Within HSE06 with spin-orbit coupling, RhPSe in No. 198 is found to have a HSE06 spin splitting at the conduction band minimum of 49 meV, a HSE06 band gap including spin-orbit coupling of 1.81 eV, a VBM spin splitting (HSE06) of 40 meV, a HSE06 lowest direct band gap minus fundamental band gap, both including spin–orbit coupling of 0.32 eV and a valley splitting Δ_v of the valence band edge at the HSE06 level of 0.000 meV.